r2SCAN meta-GGA predicts that Y₂NiIr₃ in R3̄m, rhombohedral has an energy above hull (E_hull) of 0.0 meV per atom, a cohesive energy of 6.50 eV/atom, a N(EF) of 0.65 per eV per atom, an unenhanced Sommerfeld coefficient γ of 9.24 mJ/(mol K²), a density ρ of 13.16 g/cm³ and a formation energy E_f calculated with spin–orbit coupling (SOC) of -0.791 eV/atom.